Simulation summary

1. hexagonal WCo₃ (P6̄m2): HSE (remark: doubtful: it includes the strain energy of another functional's geometry) formation energy 0.31 eV/atom
2. monoclinic NaCu₂MnCl₆ (C2/c): r2SCAN+U resistivity times mean free path along worst axis 197 ×10⁻¹⁶ Ω m², spin polarisation of current 100 %
3. monoclinic Ti₄V₃Mo₄ (C2/m): r²SCAN elastic constant (C46) -14.5 GPa
4. tetragonal Ni₂Rh₄Sn₂B (I4/mmm): r²SCAN states at the Fermi level per eV per atom of its element (Ni 3d) 1.02, states at the Fermi level per eV per atom of its element (Rh 4d) 0.65, states at the Fermi level per eV per atom of its element (Sn 5s) 0.012, states at the Fermi level per eV per atom of its element (Sn 5p) 0.049, states at the Fermi level per eV per atom of its element (B 2p) 0.016
5. orthorhombic ZrNiIn₂ (Cmcm): r²SCAN shear modulus 46.9 GPa, Young's modulus 124 GPa, Poisson ratio 0.32, density 8.40 g/cm³, hydrostatic bulk modulus 117 GPa, universal anisotropy index 2.9
6. monoclinic Ca₄TeSF₄ (C2/m), on the lattice of Ca4SeSF4: GGA-PBEsol lowest optical phonon at the zone centre (negative if imaginary) 90.72 cm⁻¹, mean electronic relative permittivity 3.959, long-wavelength refractive index (mean over directions) 1.990
7. orthorhombic GeSe₂ (Fdd2), Sb on the Ge site, site 16b at 0.12 0.14 -0.02: r2SCAN+rVV10 with HSE06 band edges zero phonon line (electron capture at charge +1) 1.27 eV, relaxation energy (electron capture at charge +1) 0.56 eV, mean phonon energy (electron capture at charge +1) 16 meV, classical barrier to nonradiative capture (electron capture at charge +1) 0.23 eV, emission peak if radiative (electron capture at charge +1) 0.71 eV, emission width at 300 K (electron capture at charge +1) 0.41 eV
8. cubic Ni₇Ge (Fm3̄m), +3.6% biaxial strain in the (001) plane: HSE calculated band gap 0.00 eV
9. hexagonal HfZrNbN₃ (P6̄m2): HSE density of states within about 0.4 eV of the Fermi level 0.151 states/eV per atom
10. GaBNP (C2/m), sheet, 1 layer: r2SCAN+D3(BJ)-ATM cleavage energy 0.38 J/m2
11. monoclinic CaFe₂I₆ (C2/m), on the lattice of PbFe2I6: rVV10 (remark: doubtful: the cell isn't fully relaxed) magnetic moment 0.89 μB/atom
12. Mg4Rh2SnGe (P-6m2): HSE calculated band gap 0.00 eV
13. V2Ni9Ag (P4/mmm): r²SCAN mean Bader basin volume (V) 9.0 Å³, mean Bader basin volume (Ni) 11.4 Å³, mean Bader basin volume (Ag) 14.5 Å³
14. orthorhombic VRhPt (Cmcm): r²SCAN elastic constant (C44) 78.7 GPa, elastic constant (C55) 129 GPa, elastic constant (C66) 108 GPa
15. tetragonal Ba₃Er₂O₅Cl₂ (I4/mmm): r²SCAN formation energy -3.38 eV/atom
16. triclinic C₂₆H₃₄N₄O₆S₂ (P1̄): r2SCAN+rVV10 formation energy -0.26 eV/atom
17. rhombohedral UAm₆O₁₂ (R3̄): r²SCAN (remark: metallic, and in good metals electrons carry most of the heat) bulk over shear modulus 2.43, longitudinal sound speed 4.58 km/s, transverse sound speed 2.36 km/s, mean sound speed 2.64 km/s, Debye temperature 318 K, minimum lattice thermal conductivity 0.85 W/(m K)
18. monoclinic Al₅N₃As₂ (C2): GGA-PBEsol electron effective mass 0.28 m_e
19. Ni3CoS4 (P-43m): r²SCAN wavelength (dip in reflectance) 450 nm, reflectance (dip in reflectance) 37 %
20. bilayer La2PBr2: r2SCAN+rVV10 (remark: this method failed a lab check: normal stiffness) normal stiffness 33.4 GPa/nm
21. tetragonal SmGa₆ (P4/nbm): r²SCAN resistivity times mean free path along worst axis 68.3 ×10⁻¹⁶ Ω m²
22. tetragonal RaAc₂Mn₂O₇ (I4/mmm): r2SCAN+U calculated whole band gap of the insulating spin 3.67 eV
23. orthorhombic LaRuZn₂ (Pnma): r²SCAN elastic constant (C44) 42.3 GPa, elastic constant (C55) 15.7 GPa, elastic constant (C66) 45.3 GPa
24. rhombohedral MoW₃O₆ (R3): vdW-DF2 (remark: doubtful: it includes the strain energy of another functional's geometry) formation energy -1.89 eV/atom